DFT results

Within r²SCAN, orthorhombic BiMnS2Cl (space group No. 62) (at T = 300 K) is found to have a phonon frequency at 50% of cumulative κ_lat (grain size 100 nm) of 42 cm-1 and a phonon frequency at 90% of cumulative κ_lat (grain size 100 nm) of 139 cm-1.

Within r²SCAN, Mg2V2O7 (space group C2/c) (at 600 K) is found to have a phonon frequency at 50% of cumulative κ_lat (grain size 100 nm) of 122 cm-1 and a phonon frequency at 90% of cumulative κ_lat (grain size 100 nm) of 386 cm-1.

orthorhombic TbWB4 (space group No. 55) (at T = 300 K) was studied in r²SCAN, where its phonon frequency at 50% of cumulative κ_lat (grain size 100 nm) equals 111 cm-1 and its phonon frequency at 90% of cumulative κ_lat (grain size 100 nm) equals 185 cm-1.

Within r²SCAN+rVV10, rhombohedral BeTe (beryllium telluride) (space group No. 166) (at T = 300 K) is found to have a phonon frequency at 50% of cumulative κ_lat (grain size 100 nm) of 72 cm-1 and a phonon frequency at 90% of cumulative κ_lat (grain size 100 nm) of 110 cm-1.

monoclinic CuMnO2 (space group No. 12) (at T = 300 K) was studied in r²SCAN+U, where its phonon frequency at 50% of cumulative κ_lat (grain size 100 nm) equals 130 cm-1 and its phonon frequency at 90% of cumulative κ_lat (grain size 100 nm) equals 294 cm-1.

PbMgO3 (space group R3c) (at 600 K) was studied in r²SCAN, where its phonon frequency at 50% of cumulative κ_lat (grain size 100 nm) equals 71 cm-1 and its phonon frequency at 90% of cumulative κ_lat (grain size 100 nm) equals 256 cm-1.

Sr3ScCrO6 (space group R-3c) (at 300 K) was studied in r²SCAN+U, where its phonon frequency at 50% of cumulative κ_lat (grain size 100 nm) equals 117 cm-1 and its phonon frequency at 90% of cumulative κ_lat (grain size 100 nm) equals 344 cm-1.

Mg2B2O5 (space group P-1) (at 600 K) was studied in r²SCAN, where its phonon frequency at 50% of cumulative κ_lat (grain size 100 nm) equals 126 cm-1 and its phonon frequency at 90% of cumulative κ_lat (grain size 100 nm) equals 343 cm-1.

Within r²SCAN+rVV10, CdIn4As4S (space group R3m) (at 600 K) is found to have a phonon frequency at 50% of cumulative κ_lat (grain size 100 nm) of 46 cm-1 and a phonon frequency at 90% of cumulative κ_lat (grain size 100 nm) of 103 cm-1.

Within r²SCAN+U, rhombohedral NiFeO3 (space group No. 146) (at T = 600 K) is found to have a phonon frequency at 50% of cumulative κ_lat (grain size 100 nm) of 106 cm-1 and a phonon frequency at 90% of cumulative κ_lat (grain size 100 nm) of 226 cm-1.

rhombohedral Mg2InCr3S8 (space group No. 166) (at T = 300 K) was studied in r²SCAN, where its phonon frequency at 50% of cumulative κ_lat (grain size 100 nm) equals 81 cm-1 and its phonon frequency at 90% of cumulative κ_lat (grain size 100 nm) equals 221 cm-1.

Within r²SCAN, triclinic Rb2Li2SiO4 (space group No. 2) (at T = 300 K) is found to have a phonon frequency at 50% of cumulative κ_lat (grain size 100 nm) of 50 cm-1 and a phonon frequency at 90% of cumulative κ_lat (grain size 100 nm) of 364 cm-1.

trigonal BaPdV2O8 (space group No. 147) (at T = 600 K) was studied in r²SCAN, where its phonon frequency at 50% of cumulative κ_lat (grain size 100 nm) equals 83 cm-1 and its phonon frequency at 90% of cumulative κ_lat (grain size 100 nm) equals 747 cm-1.

Within r²SCAN, orthorhombic Gd7YO12 (space group No. 24) (at T = 600 K) is found to have a phonon frequency at 50% of cumulative κ_lat (grain size 100 nm) of 56 cm-1 and a phonon frequency at 90% of cumulative κ_lat (grain size 100 nm) of 121 cm-1.

monoclinic Ca2VN3 (space group No. 15) (at T = 300 K) was studied in r²SCAN, where its phonon frequency at 50% of cumulative κ_lat (grain size 100 nm) equals 95 cm-1 and its phonon frequency at 90% of cumulative κ_lat (grain size 100 nm) equals 327 cm-1.

VNICl3 (space group P-1) (at 300 K) was studied in r²SCAN+U+rVV10, where its phonon frequency at 50% of cumulative κ_lat (grain size 100 nm) equals 35 cm-1 and its phonon frequency at 90% of cumulative κ_lat (grain size 100 nm) equals 104 cm-1.

Within r²SCAN, monoclinic Bi2(SeO3)3 (bismuth selenite) (space group No. 14) (at T = 300 K) is found to have a phonon frequency at 50% of cumulative κ_lat (grain size 100 nm) of 31 cm-1 and a phonon frequency at 90% of cumulative κ_lat (grain size 100 nm) of 148 cm-1.

Within r²SCAN, cubic Mg6PdO8 (space group No. 225) (at T = 300 K) is found to have a phonon frequency at 50% of cumulative κ_lat (grain size 100 nm) of 146 cm-1 and a phonon frequency at 90% of cumulative κ_lat (grain size 100 nm) of 394 cm-1.

triclinic ZnIn2CrO6 (space group No. 1) (at T = 600 K) was studied in r²SCAN+U, where its phonon frequency at 50% of cumulative κ_lat (grain size 100 nm) equals 68 cm-1 and its phonon frequency at 90% of cumulative κ_lat (grain size 100 nm) equals 201 cm-1.

Within r²SCAN, trigonal BaBiSbO6 (space group No. 163) (at T = 600 K) is found to have a phonon frequency at 50% of cumulative κ_lat (grain size 100 nm) of 57 cm-1 and a phonon frequency at 90% of cumulative κ_lat (grain size 100 nm) of 232 cm-1.

K2AgAs (space group Cmcm) (at 300 K) was studied in r²SCAN+rVV10, where its phonon frequency at 50% of cumulative κ_lat (grain size 100 nm) equals 44 cm-1 and its phonon frequency at 90% of cumulative κ_lat (grain size 100 nm) equals 113 cm-1.

orthorhombic Sr2CaP2 (space group No. 36) (at T = 600 K) was studied in r²SCAN+rVV10, where its phonon frequency at 50% of cumulative κ_lat (grain size 100 nm) equals 45 cm-1 and its phonon frequency at 90% of cumulative κ_lat (grain size 100 nm) equals 168 cm-1.

Y3ONTe2 (space group Pnma) (at 600 K) was studied in r²SCAN, where its phonon frequency at 50% of cumulative κ_lat (grain size 100 nm) equals 57 cm-1 and its phonon frequency at 90% of cumulative κ_lat (grain size 100 nm) equals 202 cm-1.

monoclinic Sr6Te5Se (space group No. 12) (at T = 300 K) was studied in r²SCAN+rVV10, where its phonon frequency at 50% of cumulative κ_lat (grain size 100 nm) equals 60 cm-1 and its phonon frequency at 90% of cumulative κ_lat (grain size 100 nm) equals 96 cm-1.